zincblende SnC in F-43m | r2SCAN | cell volume (8 atoms) 127.9 Å³
rocksalt PuSb | r2SCAN | cell volume (Z = 4) 253.2 Å³